Q: What does r2SCAN give for a dilute Sn solute in kotulskite (PdTe) in P63/mmc (remark: it replaces Te; with a chemical potential of -0.25 eV for the replaced atom)?
A: The solution energy referenced to the solute's elemental chemical potential is -0.62 eV.